Calculated properties

Crystal, Symmetry, Functional, Remark, Result
Bi3Sb2Se, C2/m, r²SCAN, -, unit cell volume (12 atoms) 370.9 Å³; volume per atom 30.90 Å³
fluorite-type CoSi2, Fm-3m, PBE, -, unit cell volume 153.8 Å³; number of formula units Z 4
Zr2V3Al, No. 166, SevenNet-0 (machine-learned potential), -, "unit cell volume (hexagonal axes, Z = 3) 308.6 Å³"
platinum, No. 229, PBE, -, unit cell volume (2 atoms) 31.59 Å³
β-BaZrP2O8, -, SevenNet-l3i5 (machine-learned potential), -, unit cell volume 189.2 Å³; number of atoms in the cell 12
Tl2Zr(AsO4)2, No. 147, r²SCAN, -, unit cell volume 234.4 Å³; number of formula units Z 1; volume per atom 18.03 Å³
GaBNSb, P-6m2, PBE+D3(BJ), -, unit cell volume (4 atoms) 72.53 Å³
ZnWO4, P2/c, PBEsol, -, unit cell volume 131.6 Å³; number of atoms in the cell 12
Li4TeCl2, No. 88, PBE, -, unit cell volume (28 atoms) 581.6 Å³
ordered Zr0.5Ti0.5O2, No. 125, CHGNet 0.3.0 (machine-learned potential), -, unit cell volume 131.0 Å³; number of atoms in the cell 12
KHg2RhF8, P2/m, r²SCAN, -, unit cell volume 171.8 Å³; number of formula units Z 1
HfMoB4, No. 191, TM, -, unit cell volume 54.99 Å³; number of formula units Z 1
K2Al2SO3, No. 166, SevenNet-0 (machine-learned potential), -, "unit cell volume (hexagonal axes, 24 atoms) 482.1 Å³; volume per atom 20.09 Å³"
Mg2SnS4, No. 82, r²SCAN+rVV10, -, unit cell volume (Z = 2) 338.4 Å³; volume per atom 24.17 Å³
Ra5Hg4Sb2, No. 164, r²SCAN+D4, -, unit cell volume 497.5 Å³; number of formula units Z 1; volume per atom 45.23 Å³
vanadium(IV) oxide(R), -, CHGNet 0.3.0 (machine-learned potential), doubtful: it relaxed to a cell whose proportions differ from the given one's by over 8%, unit cell volume 61.81 Å³; number of atoms in the cell 6; volume per atom 10.30 Å³